DFT-r2SCAN run on Ba2MgCu3Sn4 in #115 finished: states at the Fermi level = 0.43 per eV per atom
DFT-r2SCAN run on Cr4MnGa in C2/m finished: states at the Fermi level = 0.74 per eV per atom
DFT-r2SCAN run on TiFe6Al5 in #12 finished: states at the Fermi level = 0.54 per eV per atom
DFT-r2SCAN run on Ba2AuZn5 in #63 finished: states at the Fermi level = 0.53 per eV per atom
r2SCAN+U run on Ce5Hf2O12 in #12 finished: states at the Fermi level = 0.84 per eV per atom
r2SCAN+rVV10 run on CrVTe4 in #12 finished: states at the Fermi level = 0.42 per eV per atom
DFT-r2SCAN run on Ag3TiS4 in I-42m finished: states at the Fermi level = 0.72 per eV per atom
r2SCAN+U run on BiCu3O4 in #223 finished: states at the Fermi level = 0.23 per eV per atom
DFT-r2SCAN run on ScZrCS in #164 finished: states at the Fermi level = 0.23 per eV per atom
DFT-r2SCAN run on MnNi4Si in #12 finished: states at the Fermi level = 0.48 per eV per atom
DFT-r2SCAN run on Sc3Ag2In3 in P-62m finished: states at the Fermi level = 0.56 per eV per atom
DFT-r2SCAN run on Pd3CuAl4 in #146 finished: states at the Fermi level = 0.19 per eV per atom
DFT-r2SCAN run on Ca6Al2NF in #225 finished: states at the Fermi level = 0.66 per eV per atom
DFT-r2SCAN run on SrZn2GaAl in I4mm finished: states at the Fermi level = 0.33 per eV per atom
DFT-r2SCAN run on CoGe13Si17P in Pm finished: states at the Fermi level = 0.044 per eV per atom
DFT-r2SCAN run on La2Ga2Ge in #63 finished: states at the Fermi level = 0.39 per eV per atom
r2SCAN+rVV10 run on La6SnSb5 in #12 finished: states at the Fermi level = 0.53 per eV per atom
DFT-r2SCAN run on EuCuGa3 in #107 finished: states at the Fermi level = 0.52 per eV per atom
DFT-r2SCAN run on La2Ru3Sn5 in Ibam finished: states at the Fermi level = 0.22 per eV per atom
r2SCAN+rVV10 run on YZrSb2 in #166 finished: states at the Fermi level = 0.56 per eV per atom
DFT-r2SCAN run on Fe4Al3 in #139 finished: states at the Fermi level = 0.33 per eV per atom
DFT-r2SCAN run on YAg2Ge2 in #139 finished: states at the Fermi level = 0.20 per eV per atom
DFT-r2SCAN run on Sc2MgCu2 in #127 finished: states at the Fermi level = 1.01 per eV per atom
DFT-r2SCAN run on La2Cu2Ga in #71 finished: states at the Fermi level = 0.95 per eV per atom